Simulation summary

When Pb<sub>5</sub>Ge<sub>3</sub>O<sub>11</sub> (space group P3, trigonal) is calculated with BEEF-vdW, the unit cell volume (57 atoms) is 1053 Å³.
We ran r2SCAN+SOC on Al<sub>4</sub>Cu<sub>5</sub>Hf (space group P4/mmm, tetragonal) and found that its unit cell volume (10 atoms) is 136.1 Å³.
We ran PET-OMat-S (machine-learned potential) on 21R-SiC (space group R3m) and found that its unit cell volume (hexagonal axes, Z = 21) is 440.4 Å³ and its volume per atom is 10.48 Å³.
We ran SevenNet-0 (machine-learned potential) on SnRh<sub>3</sub> (space group Pm-3m, cubic) and found that its unit cell volume (Z = 1) is 62.43 Å³.
We ran PBEsol on Pb<sub>3</sub>Sn<sub>2</sub>SeTe<sub>4</sub> (space group I4/mmm, tetragonal) and found that its unit cell volume (20 atoms) is 630.8 Å³.
We ran HSE06 on CoCr<sub>3</sub>Nb<sub>2</sub> (space group R-3m, rhombohedral) (remark: doubtful: the cells may be in different spin or electronic states, so their differences needn't come from the stated change) and found that its unit cell volume (hexagonal axes, 18 atoms) is 236.8 Å³.
When RuAuO3 (space group Pmmm) is calculated with r²SCAN, the unit cell volume (5 atoms) is 59.44 Å³.
We ran PET-OMAD-S (machine-learned potential) on Mg3Y2Sc (space group P4/mmm) and found that its unit cell volume is 151.3 Å³, its number of atoms in the cell is 6 and its volume per atom is 25.22 Å³.
We ran PET-OMat-S (machine-learned potential) on ScBN<sub>2</sub> (space group C2/m, monoclinic) and found that its unit cell volume is 149.7 Å³, its number of formula units Z is 4 and its volume per atom is 9.357 Å³.
We ran r²SCAN on AgLa<sub>2</sub>S<sub>4</sub> (space group P2<sub>1</sub>/c, monoclinic) and found that its unit cell volume is 651.0 Å³, its number of formula units Z is 4 and its volume per atom is 23.25 Å³.
When Rh<sub>2</sub>SrLi<sub>6</sub> (space group P6/mmm, hexagonal) is calculated with r²SCAN, the unit cell volume (Z = 1) is 158.4 Å³.
We ran r²SCAN on ZnCo<sub>8</sub>Zr<sub>3</sub> (space group R3m, rhombohedral) and found that its unit cell volume (hexagonal axes, 36 atoms) is 484.2 Å³.
We ran PET-OMat-S (machine-learned potential) on Ir<sub>3</sub>Zr (space group P6<sub>3</sub>/mmc, hexagonal) and found that its unit cell volume (Z = 2) is 126.5 Å³.
When SiO<sub>2</sub>N (space group R3, rhombohedral) is calculated with r²SCAN, the unit cell volume (hexagonal axes) is 1056 Å³, the number of atoms in the cell is 72 and the volume per atom is 14.67 Å³.
We ran PBEsol on SnPbSSe (space group R3m, rhombohedral) and found that its unit cell volume (hexagonal axes) is 310.9 Å³, its number of atoms in the cell is 12 and its volume per atom is 25.91 Å³.
When FeMn<sub>2</sub>B<sub>2</sub> (space group P4/mbm, tetragonal) is calculated with SevenNet-l3i5 (machine-learned potential), the unit cell volume is 86.61 Å³ and the number of formula units Z is 2.